Calculated properties

r2SCAN+rVV10 run on CrO2F2 (P21/c), (001) surface, ending in F over O finished: outward relaxation of surface F atoms relative to the slab center = -0.18 Å
r2SCAN with spin–orbit coupling run on Ge7Si9 (No. 6) (remark: The undoped crystal's own electrons and holes change the coefficient by 10 μV/K or more up to 10¹⁸ per cm³ at 600 K and up to 10¹⁹ at 900 K, and the second set's often at heavier doping and lower temperature too. Those values hang on the gap, and on giving electrons and holes the same relaxation time. r2SCAN usually makes a gap too narrow. HSE06 gives these bands a gap of 0.95 eV) finished: undoped σ/τ along the least conducting axis at 300 K = 7.1e-06 ×10¹⁸ per Ω m s, undoped σ/τ along the least conducting axis at 600 K = 0.012 ×10¹⁸ per Ω m s, undoped σ/τ along the least conducting axis at 900 K = 0.20 ×10¹⁸ per Ω m s
r2SCAN+rVV10 run on cubic SiGe(110) grown on tetragonal copper indium sulfide (110) (remark: not checked against measurements) finished: valence-band offset (SiGe minus CuInS2) = 0.52 eV, conduction-band offset (SiGe minus CuInS2) = 0.85 eV
vdW-DF2 run on B6Bi3PSb2 (No. 156) finished: V/N = 19.9 A^3/atom
HSE06 with spin–orbit coupling run on AlAsS3 (No. 12), p-type transport finished: 300 K Seebeck coefficient when doped to 1e+18 carriers per cubic centimeter = 651 μV K⁻¹, 300 K Seebeck coefficient when doped to 1e+19 carriers per cubic centimeter = 453 μV K⁻¹, 300 K Seebeck coefficient when doped to 1e+20 carriers per cubic centimeter = 255 μV K⁻¹, 300 K Seebeck coefficient when doped to 1e+21 carriers per cubic centimeter = 64 μV K⁻¹
r2SCAN+rVV10 shifted to the HSE06 gap run on C5H5Cl2N3 (Iba2) finished: long-wavelength refractive index = 1.87, optical permittivity ε_opt = 3.50, optical constant n at 589 nm = 1.94, static electronic birefringence = 0.046, birefringence value (Δn) at λ = 589 nm = 0.035, Abbe number = 16
rVV10 run on BaO6Se2 (No. 146) (remark: doubtful) finished: harmonic average of the effective mass of holes over crystal directions = 1.940 m_0
r2SCAN run on InAl3P4 (P-43m) finished: orientationally averaged static dielectric constant ε(0) = 10.2, mean energy ⟨ħω⟩ of the polar phonon modes = 54 meV, mean energy of the phonon modes ⟨E_ph⟩ = 35 meV
r2SCAN run on Cu2Fe2O5Se2Sr3 (No. 139) finished: magnetic moment = 0.00 μ_B/atom
HSE06 run on K2Li2Se4Ti (No. 12) finished: min. optical phonon freq. at Γ (imag. as negative) = -84.15 cm⁻¹
r2SCAN run on Eu3O6Si (No. 36) finished: V_zz(Si) = -1.12 ×10²¹ V/m², asymmetry parameter of the electric field gradient at Si = 0.47
r2SCAN run on K2MgPuO6 (Fm-3m) finished: frequency of the uppermost O NQR line = 1.03 MHz
OFR2 run on TiRh2Al (I4/mmm) finished: V/N = 13.9 A^3/atom
TM run on kotulskite (PdTe) (No. 194) finished: theoretical E_gap = 0.00 eV; vs experiment: band gap 0 eV (NiAs type, a metal, no gap)
r2SCAN run on FrO6PuSb (No. 12) finished: theoretical E_gap = 0.35 eV
r2SCAN with spin–orbit coupling run on CuFe2Rh5 (No. 139) finished: magnetization due to electron spin = 1.05 T
r2SCAN+U run on CaF8Mg2V (No. 65), T/K = 300 finished: phonon thermal conductivity in the a direction inside one 100 nm grain = 7.4 W m⁻¹ K⁻¹, intragrain lattice thermal conductivity along b for a grain size of 100 nm = 6.2 W m⁻¹ K⁻¹, lattice thermal conductivity along the c axis within a single 100 nm grain = 9.3 W m⁻¹ K⁻¹
r2SCAN with HSE06 band edges run on Ca4O9Ta2 (No. 14), oxygen vacancy, Wyck. 4e, frac. coords [0.2, 0.7, 0.63] finished: E_ZPL (hole capture, initial charge +1) = 3.76 eV, E_rel (h⁺ capture at q = +1) = 1.35 eV, ⟨ħω⟩ (h⁺ capture, initial q = +1) = 53 meV, lower-bound Huang-Rhys factor for capture of a hole by the defect with charge +1 = 25.5, PL band maximum ħω_max for radiative capture of a VBM hole in charge state +1 = 2.41 eV
r2SCAN run on MoVZr (No. 74) finished: ρλ along the worst axis = 14.4 ×10⁻¹⁶ Ω m²
r2SCAN+rVV10 run on tetragonal Ta2Se(001)/hexagonal cadmium selenide (10-10) junction finished: shortest interatomic distance across the interface = 3.37 Å, dipole potential step across the interface = -0.767 eV
r2SCAN run on ScRu2Al (P4/mmm), (111) surface, ending in ScRu2Al over ScRu2Al finished: outward relaxation of surface Ru atoms relative to the slab center = -0.12 Å, outward relaxation of surface Sc atoms relative to the slab center = 0.15 Å, outward relaxation of surface Al atoms relative to the slab center = 0.00 Å
HSE06+D3 run on IRhSe (No. 11), free-standing 2D crystal, number of layers: 1 finished: cleavage energy = 0.22 J m-2
r2SCAN+rVV10 run on Cmc21 Bi2GeO5(110) on Cmcm TlI(111) finished: W_sep = 0.486 J m-2, shortest interatomic distance across the interface = 2.65 Å, dipole potential step across the interface = -0.818 eV
r2SCAN with HSE06 band edges run on ZnAl2O4 spinel (Fd-3m), Al vacancy, in the growth that favours it most finished: defect formation energy with E_F halfway between the VBM and CBM = 3.47 eV
r2SCAN run on LaAgW2O8 (P-1) finished: effective mass of holes at an angle of 11° to [10−1] = 0.89 m_0, effective mass of holes at an angle of 19° to [1−11] = 2.5 m_0, effective mass of holes at an angle of 9° to [110] = 5.1 m_0
r2SCAN shifted to the HSE06 gap run on BaBe2F8Zn (No. 12) finished: long-wavelength refractive index = 1.41, optical permittivity ε_opt = 1.99, optical constant n at 589 nm = 1.42, static electronic birefringence = 0.015, birefringence value (Δn) at λ = 589 nm = 0.016, Abbe number = 120
r2SCAN with HSE06 band edges run on BGO (Bi4Ge3O12), nitrogen replacing oxygen finished: number of unpaired spins in charge state +1 = 2, number of unpaired spins in charge state 0 = 1, number of unpaired spins in charge state -1 = 0.00
r2SCAN run on BaNi2Si (No. 59) finished: V/N = 19.7 A^3/atom
r2SCAN run on CuPt-ordered InGaP2 (R3m) finished: ordinary index of refraction n_o (E ⊥ c) = 3.113, refractive index for light polarized along the c axis = 3.122
r2SCAN run on Al2PdRu (No. 123) finished: average Ru Bader charge = -2.24 e, average Pd Bader charge = -1.78 e, average Al Bader charge = 2.01 e
r2SCAN with spin–orbit coupling run on Ca2O6ScTa (No. 14), free carriers (electrons) finished: maximum PF/τ at 300 K = 17 ×10¹⁰ W/(m K² s), maximum PF/τ at 600 K = 45 ×10¹⁰ W/(m K² s), maximum PF/τ at 900 K = 70 ×10¹⁰ W/(m K² s)
r2SCAN run on lutetium monosilicide/3C-SiC(110) contact finished: interfacial energy = 2.13 J m-2